Computed values

Y2C2HCl (#12)
functional: r²SCAN+rVV10
density: 4.04 g/cm³
energy above competing phases: 6 meV/atom
states at Fermi level: 0.19 per eV per atom

SnSeS (#186)
functional: r²SCAN+rVV10
density: 5.13 g/cm³
energy above competing phases: 15 meV/atom
cohesive energy: 3.55 eV/atom

Ni3CdN (Pm-3m)
functional: r²SCAN
formation energy: -0.1 eV per atom

K4PdSn4 (#137)
functional: PBE
density: 3.66 g/cm³
energy above competing phases: 21 meV/atom
cohesive energy: 2.51 eV/atom

ScNbN2 (P63/mmc)
functional: PBE
volume: 11 Å³ per atom

P8O19 (#6)
functional: r²SCAN+rVV10
density: 2.94 g/cm³
energy above competing phases: 7 meV/atom
cohesive energy: 5.18 eV/atom

RbCdGeAs2 (#2)
functional: HSE06
calculated least direct gap: 1.44 eV

IrAs3 (#204)
functional: r²SCAN
lowest optical vibration at Γ: 123 cm⁻¹
highest vibration at Γ, without the longitudinal shift: 289 cm⁻¹